{"formula": "LiAlP2S6", "sg": "C2/c, #15", "xc": "r2SCAN+rVV10", "maximum phonon frequency [cm^-1]": 632, "frequency of the uppermost LO branch as q → 0 [cm^-1]": 632, "average phonon wavenumber [cm^-1]": 288, "Debye temperature from the mean phonon frequency [K]": 553, "widest phononic band gap [cm^-1]": 91, "zero-point energy [meV per atom]": 53.6}
{"formula": "YPo", "sg": "Fm-3m", "case": "(10-10) surface, 3.8 Å film", "xc": "r2SCAN", "average nearest-neighbour interatomic distance [angstrom]": 3.060, "separation of the film's two opposite outermost atomic planes [angstrom]": 3.979, "shortest interatomic contact [angstrom]": 3.001}
{"formula": "MnZr(BO3)2(0001) surface", "sg": "R-3, #148", "case": "half a layer of Mn termination above BO3, from the bulk band edges", "xc": "r2SCAN+U", "surface EA [eV]": 1.32}
{"formula": "Ta3ZrVN5", "sg": "P3m1, #156", "xc": "PBEsol", "lowest Γ-point phonon frequency excluding acoustic modes (imaginary reported as negative) [cm^-1]": 80.21, "ab-plane electron-phonon resistivity at 300 K [μΩ cm]": 18.63, "phonon resistivity ρph parallel to c at T = 300 K [μΩ cm]": 120.4, "electron-phonon coupling strength λ": 0.226, "mean free path le of conduction electrons at 300 K [nm]": 14.59}
{"formula": "diindium tritelluride (In2Te3)", "sg": "I41md, #109", "case": "Te-site F, Wyckoff site 8b, x = 0, y = 0.24, z = 0.23", "xc": "HSE06", "charge-state transition level (+1/-1) referenced to the VBM [eV]": 0.98, "charge-state transition level (+1/-1) under the CBM [eV]": 0.94}
{"formula": "tin(IV) sulfide (SnS2)", "sg": "Fm-3m, #225", "xc": "PBEsol", "density of states within about 0.4 eV of the Fermi energy [states/eV per atom]": 0.872}
{"formula": "germanium oxide (GeO2)", "case": "vacancy-mediated F diffusion on the O sublattice, α-quartz, singly positive", "xc": "RPA+ on HSE06's orbitals", "remark": "r2SCAN's value in the smaller cell, where this and the later corrections are taken, differs from the larger cell's by 0.23 eV; this method missed its lab check", "migration energy for three-dimensional diffusion [eV]": 3.72}
{"formula": "Dy2Al3Si2", "sg": "C2/m, #12", "xc": "r2SCAN", "temperature coefficient of resistance (TCR) at 300 K [% per K]": 0.39, "77 K resistivity [μΩ cm]": 1.8, "ρ_wire (8 nm, 300 K, best of three axes) [μΩ cm]": 39, "current-weighted average electron MFP ⟨ℓ⟩ at 300 K [nm]": 14, "Drude scattering time τ at 300 K [fs]": 17, "electronic thermal conductivity from the Wiedemann–Franz law at 300 K [W/mK]": 47}
{"formula": "CrP2O8", "sg": "C2/c", "xc": "r2SCAN", "electron effective mass along the b axis [m₀]": 2.1, "electron effective mass along a direction 8° from [100] [m₀]": 5.4, "effective mass of electrons at an angle of 8° to the normal of the ab plane [m₀]": 23}
{"formula": "Tl2MnSnTe4", "sg": "I-42m, #121", "xc": "r2SCAN+rVV10", "net magnetization [μB/atom]": 0.00}
{"formula": "MgIn5", "sg": "P-6m2, #187", "xc": "r2SCAN", "nearest-neighbour Mg–In distance [angstrom]": 3.12, "shortest In–In bond length [angstrom]": 3.29}
{"formula": "NbZn2Ga", "sg": "P4/mmm, #123", "case": "-2.25% uniaxial deformation along [100], cell otherwise fixed", "xc": "HSE06", "lowest Γ-point phonon frequency excluding acoustic modes (imaginary reported as negative) [cm^-1]": 156.8}